Al₂CuTa (#139) was studied in PBE, where its cell volume (Z = 2) equals 124.8 Å³. TiK₂S₃ (#15) was studied in r2SCAN+rVV10, where its unit cell volume (24 atoms) equals 622.6 Å³. Mo (Im-3m) was studied in r²SCAN, where its unit cell volume equals 31.27 Å³ and its number of atoms in the cell equals 2. PbInPd₄Mn₂ (#166) was studied in PBEsol, where its cell volume V (hexagonal axes, 24 atoms) equals 387.8 Å³. In4P3As (Amm2) was studied in PBE, where its cell volume V equals 442.2 Å³ and its number of atoms in the cell equals 16. Sc₄As₃Se (#65) was studied in r2SCAN+SOC, where its unit-cell volume (Z = 2) equals 327.4 Å³. Ni2CuPb (Pmmn) was studied in MACE-MPA-0 (machine-learned potential), where its volume of the unit cell (8 atoms) equals 113.9 Å³. Within r2SCAN+U, U₂CeO₇ (#8) is found to have a unit-cell volume (Z = 4) of 499.2 Å³ and a volume per atom of 12.48 Å³. ScSb₃Te₆ (#166) was studied in r2SCAN+rVV10, where its volume of the conventional unit cell (hexagonal axes) equals 1943 Å³, its number of formula units Z equals 6 and its volume per atom equals 32.38 Å³. CaCdSn (P-62m) was studied in r2SCAN+rVV10, where its unit cell volume equals 234.3 Å³ and its number of atoms in the cell equals 9. NiAs-type TiTe was studied in PET-OMat-S (machine-learned potential), where its unit cell volume (Z = 2) equals 85.68 Å³. CuW (#51) was studied in vdW-DF3-opt1, where its conventional cell volume (Z = 2) equals 54.59 Å³.